Calculations on orthorhombic MnCo2Ni4Pt in Fmm2 with GGA-PBEsol yield a cell volume V (Z = 4) of 363.2 Å³. With GGA-PBEsol, we obtain for cubic AgSn2 in Fm-3m a volume of the unit cell (Z = 4) of 297.9 Å³. With r²SCAN, we obtain for orthorhombic K3Pd2H4 in Cmcm a unit cell volume of 646.9 Å³, a number of formula units Z of 4 and a volume per atom of 17.97 Å³. Calculations on Zr6CuAu2 in Fmmm with GGA-PBEsol yield a volume of the unit cell (36 atoms) of 718.9 Å³. Calculations on zincblende MgSe with MACE-MPA-0 (machine-learned potential) yield a volume of the unit cell (Z = 4) of 216.7 Å³. With GGA-PBEsol, we obtain for trigonal Al3BN2P2 in P3m1 a cell volume V (8 atoms) of 104.5 Å³. With GGA-PBEsol, we obtain for monoclinic TaTi3Si4 in Pm a unit cell volume of 116.7 Å³, a number of atoms in the cell of 8 and a volume per atom of 14.59 Å³. With r2SCAN+D3(BJ), we obtain for orthorhombic AgHSe in Aem2 a unit cell volume of 240.1 Å³ and a number of atoms in the cell of 12. With LAK, we obtain for cubic AlV4S8 in F-43m a unit cell volume of 981.2 Å³, a number of formula units Z of 4 and a volume per atom of 18.87 Å³. With r²SCAN, we obtain for orthorhombic CuInPb2 in Ccce a conventional cell volume of 800.6 Å³ and a number of formula units Z of 8. Calculations on Ir6ZnAl5 in P4/mmm with r²SCAN yield a unit cell volume of 160.9 Å³ and a number of formula units Z of 1. With r²SCAN, we obtain for hexagonal CaRh3GaGe in P-6m2 a cell volume of 102.5 Å³ and a number of formula units Z of 1. With r²SCAN, we obtain for monoclinic Sc4GeSe2Te in P2/m a volume of the conventional unit cell (Z = 1) of 175.2 Å³. Calculations on hexagonal WAu3 in P63/mmc with r2SCAN+rVV10 yield a volume of the unit cell of 134.4 Å³ and a number of atoms in the cell of 8. With LDA, we obtain for tetragonal Cd4SSeTe2 in P-4m2 a unit-cell volume (8 atoms) of 230.4 Å³. Calculations on Ba2Os3IrB4 in P-4m2 with r²SCAN yield a conventional cell volume of 183.0 Å³ and a number of formula units Z of 1.